First-principles data

RhTe2 (Pa-3) by PBEsol -> unit cell volume (12 atoms) 265.7 Å³
tetragonal SmPd5Ag4 (P4/mmm, #123) by r²SCAN -> unit cell volume 339.2 Å³, number of formula units Z 2